Formula & Symmetry & Functional & Result \\
\hline
ZnMnTe2 & R3m & r2SCAN+rVV10 & single-crystal elastic constant C11 71.8 GPa; single-crystal elastic constant C12 33.1 GPa; single-crystal elastic constant C13 32.2 GPa; single-crystal elastic constant C33 82.0 GPa; single-crystal elastic constant C44 14.4 GPa; single-crystal elastic constant C14 -5.4 GPa \\
SnPtO4 & C2/m & r2SCAN+rVV10 & energy of exfoliation 29.5 meV/Å^2; E_exfoliation 85 meV atom⁻¹; monolayer ionization energy 7.71 eV \\
N2H8TiF5 & Pnma & r2SCAN+U+rVV10 & b-axis electron effective mass 8.5 m_0 \\
A15 GaV3 & Pm-3n & r2SCAN & incompressibility 136 GPa \\